Calculated properties

| formula | symmetry | functional | result |
|---|---|---|---|
| Cu2MgAu | P4/mmm | LAK | cell volume 60.65 Å³; number of formula units Z 1; volume per atom 15.16 Å³ |
| ScMgGe2 | P4/mmm | HISS | cell volume 73.43 Å³; number of formula units Z 1 |
| ReO3 (rhenium trioxide) | P4/mmm | LDA | cell volume 50.72 Å³; number of atoms in the cell 4; volume per atom 12.68 Å³ |
| spinel cobalt chromite | - | vdW-DF2 | cell volume (56 atoms) 618.8 Å³ |
| InGaAsP | Pmm2 | PET-MAD-S 1.6 (machine-learned potential) | cell volume (4 atoms) 96.82 Å³ |
| ordered Ga0.5Al0.5Sb | R3m | LDA | cell volume (hexagonal axes, 12 atoms) 339.9 Å³; volume per atom 28.33 Å³ |
| AlInO3 | Pnma | r²SCAN | cell volume 195.8 Å³; number of atoms in the cell 20; volume per atom 9.790 Å³ |
| In6TeSe2S3 | Cm | PBE+D3(BJ) | cell volume 691.3 Å³; number of formula units Z 2 |
| B2 nickel monoaluminide | - | PBEsol | cell volume (Z = 1) 23.47 Å³; volume per atom 11.74 Å³ |
| L12 Ni3Mn | - | PBEsol | cell volume 43.02 Å³; number of atoms in the cell 4; volume per atom 10.76 Å³ |
| Ge4SSeTe2 | C2/m | PBE | cell volume 391.2 Å³; number of formula units Z 2 |
| Al2GaSi2C2N3 | Imm2 | r²SCAN | cell volume (Z = 2) 211.4 Å³; volume per atom 10.57 Å³ |